potassium zinc hydride K2ZnH4 [Pnma, orthorhombic], p-type carriers | HSE06+SOC | Seebeck coefficient at 600 K and a carrier concentration of 1e+18 cm⁻³ 717 uV/K | Seebeck coefficient at 600 K and a carrier concentration of 1e+19 cm⁻³ 519 uV/K | Seebeck coefficient at 600 K and a carrier concentration of 1e+20 cm⁻³ 322 uV/K | Seebeck coefficient at 600 K and a carrier concentration of 1e+21 cm⁻³ 135 uV/K
BiRhTeO6 [P-31c], holes | HSE06+SOC | Seebeck coefficient at 600 K and a carrier concentration of 1e+18 cm⁻³ 719 uV/K | Seebeck coefficient at 600 K and a carrier concentration of 1e+19 cm⁻³ 521 uV/K | Seebeck coefficient at 600 K and a carrier concentration of 1e+20 cm⁻³ 323 uV/K | Seebeck coefficient at 600 K and a carrier concentration of 1e+21 cm⁻³ 131 uV/K
gold cadmium antimonide AuCdSb [F-43m, cubic], n-type conduction | HSE06+SOC | Seebeck coefficient at 600 K and a carrier concentration of 1e+18 cm⁻³ 6 uV/K | Seebeck coefficient at 600 K and a carrier concentration of 1e+19 cm⁻³ 6 uV/K | Seebeck coefficient at 600 K and a carrier concentration of 1e+20 cm⁻³ 6 uV/K | Seebeck coefficient at 600 K and a carrier concentration of 1e+21 cm⁻³ 2 uV/K
Ba2 F2 Te1 [I4/mmm, tetragonal], p-type carriers | r2SCAN+SOC | Seebeck coefficient at 600 K and a carrier concentration of 1e+18 cm⁻³ 667 uV/K | Seebeck coefficient at 600 K and a carrier concentration of 1e+19 cm⁻³ 470 uV/K | Seebeck coefficient at 600 K and a carrier concentration of 1e+20 cm⁻³ 281 uV/K | Seebeck coefficient at 600 K and a carrier concentration of 1e+21 cm⁻³ 148 uV/K
calcium copper arsenide CaCuAs [P6_3/mmc, hexagonal], n-type conduction | r2SCAN+SOC (remark: The undoped crystal's own electrons and holes change the coefficient by 10 μV/K or more up to 10¹⁹ per cm³ at 300 K, up to 10²⁰ at 600 K and up to 10²⁰ at 900 K, and the second set's often at heavier doping and lower temperature too. Those values, of which some even have their sign reversed, hang on the gap, and on giving electrons and holes the same relaxation time. r2SCAN usually makes a gap too narrow. HSE06 gives these bands a gap of 0.48 eV) | Seebeck coefficient at 600 K and a carrier concentration of 1e+18 cm⁻³ 53 uV/K | Seebeck coefficient at 600 K and a carrier concentration of 1e+19 cm⁻³ 17 uV/K | Seebeck coefficient at 600 K and a carrier concentration of 1e+20 cm⁻³ -221 uV/K | Seebeck coefficient at 600 K and a carrier concentration of 1e+21 cm⁻³ -160 uV/K
lanthanum silver gallium sulfide La2AgGaS5 [Cmc2_1, orthorhombic], p-type carriers | r2SCAN+SOC (remark: The undoped crystal's own electrons and holes change the coefficient by 10 μV/K or more up to 10¹⁸ per cm³ at 900 K, and the second set's often at heavier doping and lower temperature too. Those values hang on the gap, and on giving electrons and holes the same relaxation time. r2SCAN usually makes a gap too narrow. HSE06 gives these bands a gap of 2.11 eV) | Seebeck coefficient at 600 K and a carrier concentration of 1e+18 cm⁻³ 794 uV/K | Seebeck coefficient at 600 K and a carrier concentration of 1e+19 cm⁻³ 596 uV/K | Seebeck coefficient at 600 K and a carrier concentration of 1e+20 cm⁻³ 398 uV/K | Seebeck coefficient at 600 K and a carrier concentration of 1e+21 cm⁻³ 204 uV/K
tilasite (CaMg(AsO4)F), p-type carriers | HSE06+SOC (remark: The holes are so heavy that they may hop rather than move in bands, which the calculation assumes) | Seebeck coefficient at 600 K and a carrier concentration of 1e+18 cm⁻³ 847 uV/K | Seebeck coefficient at 600 K and a carrier concentration of 1e+19 cm⁻³ 649 uV/K | Seebeck coefficient at 600 K and a carrier concentration of 1e+20 cm⁻³ 451 uV/K | Seebeck coefficient at 600 K and a carrier concentration of 1e+21 cm⁻³ 260 uV/K
Al2 O7 Rb2 Sb2 [P-3m1, trigonal], p-type carriers | r2SCAN+SOC | Seebeck coefficient at 600 K and a carrier concentration of 1e+18 cm⁻³ 802 uV/K | Seebeck coefficient at 600 K and a carrier concentration of 1e+19 cm⁻³ 603 uV/K | Seebeck coefficient at 600 K and a carrier concentration of 1e+20 cm⁻³ 405 uV/K | Seebeck coefficient at 600 K and a carrier concentration of 1e+21 cm⁻³ 205 uV/K
thorium phosphide Th3P4 [I-43d, cubic], n-type conduction | r2SCAN+SOC (remark: The undoped crystal's own electrons and holes change the coefficient by 10 μV/K or more up to 10¹⁹ per cm³ at 600 K and up to 10¹⁹ at 900 K, and the second set's often at heavier doping and lower temperature too. Those values hang on the gap, and on giving electrons and holes the same relaxation time. r2SCAN usually makes a gap too narrow. HSE06 gives these bands a gap of 0.55 eV) | Seebeck coefficient at 600 K and a carrier concentration of 1e+18 cm⁻³ -211 uV/K | Seebeck coefficient at 600 K and a carrier concentration of 1e+19 cm⁻³ -299 uV/K | Seebeck coefficient at 600 K and a carrier concentration of 1e+20 cm⁻³ -139 uV/K | Seebeck coefficient at 600 K and a carrier concentration of 1e+21 cm⁻³ -61 uV/K
Ba2 N1 O3 P1 [Pnma, orthorhombic], p-type carriers | HSE06+SOC | Seebeck coefficient at 600 K and a carrier concentration of 1e+18 cm⁻³ 721 uV/K | Seebeck coefficient at 600 K and a carrier concentration of 1e+19 cm⁻³ 523 uV/K | Seebeck coefficient at 600 K and a carrier concentration of 1e+20 cm⁻³ 326 uV/K | Seebeck coefficient at 600 K and a carrier concentration of 1e+21 cm⁻³ 140 uV/K
strontium tin sulfide SrSnS2 [P2_1/c, monoclinic], p-type carriers | HSE06+SOC | Seebeck coefficient at 600 K and a carrier concentration of 1e+18 cm⁻³ 499 uV/K | Seebeck coefficient at 600 K and a carrier concentration of 1e+19 cm⁻³ 304 uV/K | Seebeck coefficient at 600 K and a carrier concentration of 1e+20 cm⁻³ 137 uV/K | Seebeck coefficient at 600 K and a carrier concentration of 1e+21 cm⁻³ 64 uV/K
B2 Ba4 N4 O1 [Cmce, orthorhombic], n-type conduction | r2SCAN+SOC | Seebeck coefficient at 600 K and a carrier concentration of 1e+18 cm⁻³ -697 uV/K | Seebeck coefficient at 600 K and a carrier concentration of 1e+19 cm⁻³ -499 uV/K | Seebeck coefficient at 600 K and a carrier concentration of 1e+20 cm⁻³ -301 uV/K | Seebeck coefficient at 600 K and a carrier concentration of 1e+21 cm⁻³ -107 uV/K
Bi2 O2 Se1 [I4/mmm, tetragonal], n-type conduction | HSE06+SOC | Seebeck coefficient at 600 K and a carrier concentration of 1e+18 cm⁻³ -394 uV/K | Seebeck coefficient at 600 K and a carrier concentration of 1e+19 cm⁻³ -207 uV/K | Seebeck coefficient at 600 K and a carrier concentration of 1e+20 cm⁻³ -96 uV/K
ordered Cd0.5Zn0.5Se [Pmn2_1, orthorhombic], p-type carriers | r2SCAN+SOC | Seebeck coefficient at 600 K and a carrier concentration of 1e+18 cm⁻³ 576 uV/K | Seebeck coefficient at 600 K and a carrier concentration of 1e+19 cm⁻³ 380 uV/K | Seebeck coefficient at 600 K and a carrier concentration of 1e+20 cm⁻³ 204 uV/K | Seebeck coefficient at 600 K and a carrier concentration of 1e+21 cm⁻³ 83 uV/K
Ca1 H2 O2 [C2/c, monoclinic], n-type conduction | HSE06+SOC | Seebeck coefficient at 600 K and a carrier concentration of 1e+18 cm⁻³ -490 uV/K | Seebeck coefficient at 600 K and a carrier concentration of 1e+19 cm⁻³ -295 uV/K | Seebeck coefficient at 600 K and a carrier concentration of 1e+20 cm⁻³ -122 uV/K
ordered Ga0.75Al0.25P [P-43m, cubic], n-type conduction | r2SCAN+SOC | Seebeck coefficient at 600 K and a carrier concentration of 1e+18 cm⁻³ -617 uV/K | Seebeck coefficient at 600 K and a carrier concentration of 1e+19 cm⁻³ -420 uV/K | Seebeck coefficient at 600 K and a carrier concentration of 1e+20 cm⁻³ -231 uV/K | Seebeck coefficient at 600 K and a carrier concentration of 1e+21 cm⁻³ -94 uV/K